First-principles data

According to r2SCAN+rVV10, cubic Si(100)/orthorhombic BaZnOS(010) has an ideal work of separation of 0.961 J/m^2, a d_min (film–substrate) of 2.20 Å and an interface dipole (ID) of 1.18 eV. According to r2SCAN+rVV10, C₁₀H₄Cl₅NO₂S in P1̄ has a zz component of the N electric-field-gradient tensor in its principal axis system of -1.67 ×10²¹ V/m², an EFG asymmetry parameter η at the N site of 0.91, a N quadrupolar coupling constant C_Q (absolute value) of 0.827 MHz, a highest-frequency N NQR line of 0.809 MHz, a zz component of the S electric-field-gradient tensor in its principal axis system of 19.7 ×10²¹ V/m² and an EFG asymmetry parameter η at the S site of 0.92. According to r2SCAN+rVV10 shifted to the HSE06 gap, RbSrNbS4 in P21/m has a long-wavelength refractive index of 2.19, a high-frequency dielectric constant ε_∞ of 4.81, an optical constant n at 589 nm of 2.33, a Δn(λ → ∞) of 0.074, a birefringence at 589 nm of 0.092 and a V_d of 11. According to r2SCAN+rVV10, PbSe2 in Pa-3 has a volume per atom of 31 Å^3/atom. According to r2SCAN+rVV10, Na3Mg2UTe6 in C2/m has a vibrational free energy at 50 K of 20 meV/atom, a vibrational free energy at 100 K of 14 meV/atom, a vibrational free energy at 200 K of -14 meV/atom, a vibrational free energy at 298 K of -53 meV/atom, a vibrational free energy at 600 K of -216 meV/atom and a vibrational free energy at 1000 K of -493 meV/atom. According to PBEsol, Sc substituting for Hf in Hf2Mn3Ga in R-3m (1 in 8) has a substitution energy E_sub of 0.2 eV. According to r2SCAN + SOC, Cr₂C (dichromium carbide) in P3̄m1 has a MAE per unit volume of 0.20 MJ/m³ and a magnetic anisotropy energy (MAE) of 0.019 meV per magnetic atom. According to r2SCAN, Ba3Ga2Al3 in P63/mmc has a r2SCAN square-wire resistivity ρ (w = 8 nm, T = 300 K, any SOC correction included) of 111.0 μΩ-cm, a Drude relaxation time at room temperature (r2SCAN, with any spin-orbit correction) of 7.1 fs, a phonon-limited electrical resistivity at 77 K from the Ziman formula of 17.50 μΩ-cm, a plasma frequency (r2SCAN, with any SOC correction) of 2.68 eV, a phonon-limited TCR at room temperature (r2SCAN, including any SOC correction) of 0.354 % per K and a resistivity along the most resistive direction divided by that along the least resistive (r²SCAN, any spin-orbit correction included) of 1.56. According to HSE06, the (101) surface of KO3 in I4/mcm (ending in O over O and K2O2, from the bulk band edges) has a CBM depth below vacuum of 3.2 eV. At the r2SCAN+rVV10 level, C8H28Cl8N4O2Sn in P-1 shows an energy separation between the two highest valence bands of 0.00 eV. According to r2SCAN, ScPt₂Cu in P4/mmm has a mean Bader charge on scandium atoms of 1.69 e, a mean Bader charge on platinum atoms of -0.91 e and a mean Bader charge on copper atoms of 0.13 e. According to LDA, Pb₂HgSTe₂ in Imm2 has a lowest zone-centre optic mode frequency (negative when imaginary) of -30.86 cm^-1. At the PBEsol level, MgLaNdCoCd in Pmmm ((1+1) SL) shows a ΔE_f of -0.1 eV/atom. At the r2SCAN level, CsMn₂SbBr₂ in Cmm2 shows a ΔE_f of -1.0 eV/atom. According to HSE06, RbInP₂O₇ (rubidium indium diphosphate) in P2₁/c has a computed smallest direct band-gap energy E_g,dir of 6.06 eV and a computed band gap including spin-orbit coupling of 6.01 eV. According to r2SCAN+U, Mg₁₄TiVO₁₆ in Pmmm has a hull distance of 49 meV/atom and a mass density of 3.80 g/cm3. At the r2SCAN with HSE06 band edges level, interstitial O in α-Ga2O3 in R-3c (in the growth that favours it most) shows an E_f(q = +2, E_F = E_VBM) of 2.16 eV, an E_f(q = +1, E_F = E_VBM) of 2.91 eV, an E_f(q = 0, E_F = E_VBM) of 4.28 eV and an E_f(q = -2, E_F = E_VBM) of 11.22 eV. According to r2SCAN+rVV10, HgVO₃ in P1̄ has a bulk modulus divided by modulus of rigidity of 2.34, a longitudinal sound velocity of 3.41 km/s, a speed of sound (transverse waves) of 1.78 km/s, a mean sound velocity v_m of 1.99 km/s, a T_Debye of 245 K and a minimum lattice thermal conductivity κ_min of 0.67 W m-1 K-1. According to r2SCAN, Ru₂Si deposited on CdTe(110) has an interfacial energy per unit area (γ_int) of 1.24 J/m^2. At the r2SCAN and r2SCAN+rVV10 level, cubic CsSnBr3 in Pm-3m shows a highest polar LO phonon frequency of 162 cm^-1. According to r2SCAN, YScGe in I4/mmm has a modulus of elasticity in shear of 54.4 GPa, an elastic modulus (E) of 132 GPa, a ν of 0.21, a mass density of 4.91 g/cm3, a bulk modulus of 75.9 GPa and a universal anisotropy of 0.17. According to r2SCAN, Y₆Rh₂In in Immm (remark: metallic, and in good metals electrons carry most of the heat) has a bulk modulus divided by modulus of rigidity of 2.23, a longitudinal sound velocity of 4.18 km/s, a speed of sound (transverse waves) of 2.21 km/s, a mean sound velocity v_m of 2.47 km/s, a T_Debye of 248 K and a minimum lattice thermal conductivity κ_min of 0.54 W m-1 K-1. According to r2SCAN, SrBi(BF₄)F₆ in P2₁/c has a band-gap shift per unit pressure of 23.9 meV/GPa, a computed bandgap volume deformation potential α_V of -0.61 eV, a computed derivative of the smallest direct gap with respect to ln V of -0.65 eV and a bulk modulus of 25.5 GPa. According to r2SCAN shifted to the HSE06 gap, fluorite cadmium(II) fluoride in Fm3̄m has an E_onset (direct absorption, α = 10/μm) of 6.46 eV, a direct absorption coefficient at 589 nm of 0.00 per μm and an ideal PCE at 0.5 μm absorber thickness (direct transitions only) of 0.0 %. At the r2SCAN level, CrPd₁₂Cu₃ in P4/mmm shows a ΔE_f of -0.1 eV/atom. At the PBEsol level, SrCu₂ in Fd3̄m shows a DOS near E_F (about ±0.2 eV) of 0.674 states/eV per atom and a direction-averaged resistivity scaling figure of merit (ρ_0λ) of 30.18 10⁻¹⁶ Ω m². At the r2SCAN level, Sr3NiGa3 in C2/m shows a zz component of the Ni electric-field-gradient tensor in its principal axis system of -0.92 ×10²¹ V/m², an EFG asymmetry parameter η at the Ni site of 0.97, a Ni quadrupolar coupling constant C_Q (absolute value) of 3.60 MHz and a highest-frequency Ni NQR line of 2.06 MHz. According to PBE0, a silicon vacancy defect in zircon-type hafnium orthosilicate (remark: v_Si(-4) may not be converged; v_Si can rearrange into a lower defect) has an ε(4-/-) − E_v of 3.44 eV. According to HSE06, MgHf₄Te₈ in R3̄m has a computed bandgap energy of 0.0 eV. According to r2SCAN, Mg₃In₅ in Cm has a mean Bader charge on magnesium atoms of 1.41 e and a mean Bader charge on indium atoms of -0.84 e. At the HSE06 level, the (010) surface of Sr5CaTe6 in C2/m (ending in Sr2Te2 over SrCaTe2, from the bulk band edges) shows a valence band maximum below the vacuum level of 4.8 eV. At the r2SCAN+U level, olivine-type lithium cobalt arsenate (for T = 300 K) shows a frequency at 50% cumulative lattice thermal conductivity for 100 nm grains of 68 cm^-1 and a frequency at 90% cumulative lattice thermal conductivity for 100 nm grains of 176 cm^-1.